First-principles data

We ran DFT (PBE) on Dion–Jacobson CsLa₂Ti₂NbO₁₀ and found that its unit cell volume (Z = 1) is 243.5 Å³.
When Mn₃Si (trimanganese silicide) (Pm-3n) is calculated with DFT-LDA (remark: doubtful), the unit cell volume is 82.85 Å³ and the number of formula units Z is 2.
We ran MACE-MPA-0 (machine-learned potential) on PbSrTi2O6 (P4/mmm) and found that its unit cell volume is 124.0 Å³, its number of atoms in the cell is 10 and its volume per atom is 12.40 Å³.
We ran DFT (PBEsol) on Mg₅CrNi₂O₈ (P4/mmm) and found that its unit cell volume is 148.2 Å³ and its number of formula units Z is 1.
We ran DFT (r2SCAN) on Sc₁₆RhAl₄₇ (I4/mmm) and found that its unit cell volume (128 atoms) is 2177 Å³.
We ran r2SCAN-L on Mg₃HfTi₂Pd₆ (Cmmm) and found that its unit cell volume is 398.0 Å³ and its number of formula units Z is 2.
When PdMn₃B₂ (Fmm2) is calculated with MACE-MPA-0 (machine-learned potential), the unit cell volume is 235.0 Å³ and the number of atoms in the cell is 24.
When low cristobalite (silicon(IV) oxide) is calculated with hybrid DFT (HSE06), the unit cell volume (12 atoms) is 181.8 Å³.
When ordered W₀.₅Mo₀.₅Si₂ (P4/mmm) is calculated with DFT (PBEsol), the unit cell volume is 79.88 Å³ and the number of atoms in the cell is 6.
We ran DFT (r2SCAN) on BaSrZrO4 (Pbcm) and found that its unit cell volume (28 atoms) is 453.6 Å³.
When Mg2La2Sb2C (I4/mmm) is calculated with hybrid DFT (HSE06), the unit cell volume (Z = 2) is 350.9 Å³.
We ran r2SCAN+rVV10 on GeIrSe (P2₁/c) and found that its unit cell volume is 214.0 Å³, its number of atoms in the cell is 12 and its volume per atom is 17.83 Å³.
We ran DFT (PBE) on Zn₄Te₃S (P-43m) and found that its unit cell volume is 215.9 Å³ and its number of formula units Z is 1.
We ran BLYP on Ga3B2As5 (I-4m2) and found that its unit cell volume is 410.8 Å³ and its number of formula units Z is 2.
We ran B3LYP on D019 lanthanum trialuminide and found that its unit cell volume is 185.4 Å³, its number of atoms in the cell is 8 and its volume per atom is 23.18 Å³.
We ran HSE12 on Ti4InC2Se (P-6m2) and found that its unit cell volume (8 atoms) is 111.4 Å³ and its volume per atom is 13.92 Å³.
We ran r2SCAN+rVV10 on GdSbO2Br2 (P4mm) and found that its unit cell volume (6 atoms) is 117.5 Å³.
We ran DFT (r2SCAN) on TaRhP (Pnma) and found that its unit cell volume (Z = 4) is 168.8 Å³.
When kesterite Cu2ZnSiS4 (I-4) is calculated with HSE06+D3, the unit cell volume (16 atoms) is 281.1 Å³ and the volume per atom is 17.57 Å³.
We ran DFT (r2SCAN) on Ba3SnTi2O9 (Cmmm) and found that its unit cell volume is 395.8 Å³, its number of atoms in the cell is 30 and its volume per atom is 13.19 Å³.
When Bi₁₆Ge₂Si₁₀O₄₇(O₂) (P1) is calculated with hybrid DFT (HSE06), the unit cell volume (77 atoms) is 1140 Å³.
We ran DFT (r2SCAN) on LiNiF₄ (C2/m) and found that its unit cell volume is 120.5 Å³ and its number of formula units Z is 2.
When KSc₁₁Se₁₆ (R-3m) is calculated with DFT (r2SCAN), the unit cell volume (hexagonal axes) is 2234 Å³, the number of formula units Z is 3 and the volume per atom is 26.60 Å³.
When MgAlNO (Pmc2₁) is calculated with DFT (r2SCAN), the unit cell volume (8 atoms) is 88.52 Å³ and the volume per atom is 11.07 Å³.
When CsRb2GaF6 (P-1) is calculated with DFT (r2SCAN), the unit cell volume (Z = 1) is 194.1 Å³ and the volume per atom is 19.41 Å³.
When SiSnGe₂O₈ (Cmmm) is calculated with DFT (PBE), the unit cell volume (24 atoms) is 242.9 Å³ and the volume per atom is 10.12 Å³.
We ran hybrid DFT (HSE06) on HfAlC₂ (P4/mmm) and found that its unit cell volume is 45.80 Å³ and its number of atoms in the cell is 4.
When Cd₃ZnSe₄ (Amm2) is calculated with vdW-DF2, the unit cell volume is 489.0 Å³ and the number of formula units Z is 2.
We ran DFT (r2SCAN) on NaSc₂FeO₆ (R-3) and found that its unit cell volume (hexagonal axes) is 343.0 Å³ and its number of atoms in the cell is 30.
When Ag₆In₂SnSb (P-6m2) is calculated with GAM, the unit cell volume (10 atoms) is 243.8 Å³.
We ran DFT (r2SCAN) on BaAg₂HfSe₃S (P1) and found that its unit cell volume is 221.7 Å³ and its number of formula units Z is 1.
When Cu₂SiS₂Se (Imm2) is calculated with SevenNet-0 (machine-learned potential), the unit cell volume is 227.9 Å³ and the number of formula units Z is 2.